DFT results

[PBE+U] Sr3ScNiO6 (space group R-3c): unit cell volume (hexagonal axes, Z = 6) = 904.2 Å³
[GGA-PBEsol] AlGa3P2Sb2 (space group C2, No. 5): unit-cell volume = 384.3 Å³, number of atoms in the cell = 16, volume per atom = 24.02 Å³
[r²SCAN] TlSr2TaO6 (space group P21/c, No. 14): cell volume V = 279.8 Å³, number of atoms in the cell = 20
[r²SCAN] WO3 (space group P-421m): volume of the unit cell (Z = 4) = 224.3 Å³
[r²SCAN] SiC (space group I-4, No. 82): unit cell volume = 215.5 Å³, number of atoms in the cell = 20
[PET-OMAD-S (machine-learned potential)] RuPtAgTa (space group F-43m, No. 216): volume of the conventional unit cell = 247.8 Å³, number of atoms in the cell = 16
[r²SCAN] VWSi2 (space group P21, No. 4): unit cell volume (8 atoms) = 110.3 Å³, volume per atom = 13.79 Å³
[r²SCAN] WMoRu2 (space group P4/mmm): unit cell volume = 58.59 Å³, number of formula units Z = 1
[r²SCAN] YScTaNbO8 (space group P2, No. 3): conventional cell volume = 146.0 Å³, number of atoms in the cell = 12
[GGA-PBEsol] CsNaCdSe2 (space group I-4m2, No. 119): conventional cell volume (Z = 2) = 297.1 Å³
[r²SCAN] CePt8 (space group I4/mmm, No. 139): cell volume = 295.4 Å³, number of atoms in the cell = 18
[r2SCAN+rVV10] K2InTe2 (space group Cmc21, No. 36): volume of the conventional unit cell = 741.6 Å³, number of formula units Z = 4
[r²SCAN] Li2PdF4 (space group I4/mmm): volume of the conventional unit cell = 154.7 Å³, number of atoms in the cell = 14, volume per atom = 11.05 Å³
[r²SCAN] Ta2W4Mo (space group R-3m, No. 166): unit-cell volume (hexagonal axes, Z = 3) = 343.8 Å³, volume per atom = 16.37 Å³
[DFT-LDA] NbMoS4 (space group R3m, No. 160): unit cell volume (hexagonal axes, Z = 3) = 311.0 Å³, volume per atom = 17.28 Å³
[GGA-PBEsol] PdCd (space group P4/mmm, No. 123): unit cell volume = 33.11 Å³, number of atoms in the cell = 2
[GGA-PBE] In2GaAlS6 (space group P-6m2, No. 187): unit cell volume = 215.9 Å³, number of atoms in the cell = 10, volume per atom = 21.59 Å³
[PET-OMAD-S (machine-learned potential)] AlBiO4 (space group I-4, No. 82): conventional cell volume (Z = 2) = 232.6 Å³, volume per atom = 19.39 Å³
[r²SCAN] OsSi4P4 (space group P1, No. 1): unit cell volume (9 atoms) = 151.9 Å³
[HISS] Ca2LuWO6 (space group C2/m, No. 12): cell volume V = 254.8 Å³, number of formula units Z = 2
[r²SCAN] Be2Sn2P3As (space group C2, No. 5): conventional cell volume = 327.0 Å³, number of formula units Z = 2
[r2SCAN+rVV10] C10H20CdN10O10 (space group P-1, No. 2): cell volume = 465.1 Å³, number of formula units Z = 1
[r2SCAN+SOC] In4BP5 (space group R3m, No. 160): unit cell volume (hexagonal axes, 30 atoms) = 690.7 Å³
[SevenNet-l3i5 (machine-learned potential)] HfV2O6 (space group C222): conventional cell volume = 380.3 Å³, number of atoms in the cell = 18